Computed values

At the r2SCAN+rVV10 level, Rb2MgCdCl6 (R-3m) shows an electrons per atom (filled shells, Rb 4p) of 6.0, a band centre from the valence band top (filled shells, Rb 4p) of -8.63 eV, an electrons per atom (filled shells, Cd 4d) of 10, a band centre from the valence band top (filled shells, Cd 4d) of -6.53 eV, an electrons per atom (filled shells, Cl 3p) of 5.7 and a band centre from the valence band top (filled shells, Cl 3p) of -1.23 eV. According to r2SCAN+rVV10, C4H16N2O10 (P-1) has an electrons per atom (filled shells, C 2p) of 2.3, a band centre from the valence band top (filled shells, C 2p) of -5.74 eV, an electrons per atom (filled shells, H 1s) of 0.4, a band centre from the valence band top (filled shells, H 1s) of -6.61 eV, an electrons per atom (filled shells, O 2p) of 4.6 and a band centre from the valence band top (filled shells, O 2p) of -3.70 eV. At the r2SCAN meta-GGA level, Fe2Al (Pnma) shows an electrons per atom (filled shells, Fe 3d) of 6.8, a band centre from the Fermi level (filled shells, Fe 3d) of -2.68 eV, an electrons per atom (filled shells, Al 3p) of 2.6 and a band centre from the Fermi level (filled shells, Al 3p) of -3.87 eV. At the r2SCAN meta-GGA level, InAl2CrS6 (C2/c) shows an electrons per atom (filled shells, In 5s) of 0.9, a band centre from the valence band top (filled shells, In 5s) of -6.38 eV, an electrons per atom (filled shells, In 5p) of 1.5, an electrons per atom (filled shells, Al 3p) of 1.6, an electrons per atom (filled shells, Cr 3d) of 4.6 and a band centre from the valence band top (filled shells, Cr 3d) of -2.19 eV. At the r2SCAN+rVV10 level, Rb2MnZrS4 (Fddd) shows an electrons per atom (filled shells, Rb 4p) of 6.0, a band centre from the valence band top (filled shells, Rb 4p) of -10.67 eV, an electrons per atom (filled shells, Mn 3d) of 5.4, a band centre from the valence band top (filled shells, Mn 3d) of -2.49 eV, an electrons per atom (filled shells, Zr 4d) of 2.9 and an electrons per atom (filled shells, S 3p) of 4.9. According to r2SCAN+U, BaMn3(PO4)3 (Imma) has an electrons per atom (filled shells, O 2p) of 5.1 and a band centre from the valence band top (filled shells, O 2p) of -4.11 eV. At the r2SCAN meta-GGA level, NiIr3 (C2/m) shows an electrons per atom (filled shells, Ni 3d) of 8.7, a band centre from the Fermi level (filled shells, Ni 3d) of -2.13 eV, an electrons per atom (filled shells, Ir 5d) of 7.9 and a band centre from the Fermi level (filled shells, Ir 5d) of -3.87 eV. At the r2SCAN+rVV10 level, C14H9BrOS (P21) shows an electrons per atom (filled shells, C 2p) of 2.8, a band centre from the valence band top (filled shells, C 2p) of -5.12 eV, an electrons per atom (filled shells, H 1s) of 0.7, a band centre from the valence band top (filled shells, H 1s) of -6.10 eV, an electrons per atom (filled shells, O 2p) of 4.4 and a band centre from the valence band top (filled shells, O 2p) of -4.98 eV. According to r2SCAN meta-GGA, Eu3Gd(PO4)4 (Cm) has an electrons per atom (filled shells, Gd 4f) of 7.1, a band centre from the valence band top (filled shells, Gd 4f) of -2.35 eV, an electrons per atom (filled shells, P 3p) of 1.0, a band centre from the valence band top (filled shells, P 3p) of -5.14 eV, an electrons per atom (filled shells, O 2p) of 4.9 and a band centre from the valence band top (filled shells, O 2p) of -2.71 eV. At the r2SCAN meta-GGA level, CaNiSiN (P4/nmm) shows an electrons per atom (filled shells, Ni 3d) of 8.9, a band centre from the Fermi level (filled shells, Ni 3d) of -2.57 eV, an electrons per atom (filled shells, Si 3p) of 2.6, a band centre from the Fermi level (filled shells, Si 3p) of -4.23 eV, an electrons per atom (filled shells, N 2p) of 4.6 and a band centre from the Fermi level (filled shells, N 2p) of -3.29 eV. According to r2SCAN+rVV10, Ag4BrCl2F (Pmn21) has an electrons per atom (filled shells, F 2p) of 5.7 and a band centre from the valence band top (filled shells, F 2p) of -3.58 eV. At the r2SCAN meta-GGA level, Tl2U3O8(IO3)4 (P-1) shows an electrons per atom (filled shells, U 5f) of 2.6, a band centre from the valence band top (filled shells, U 5f) of -1.99 eV, an electrons per atom (filled shells, I 5p) of 2.2, a band centre from the valence band top (filled shells, I 5p) of -5.53 eV, an electrons per atom (filled shells, O 2p) of 4.7 and a band centre from the valence band top (filled shells, O 2p) of -2.66 eV.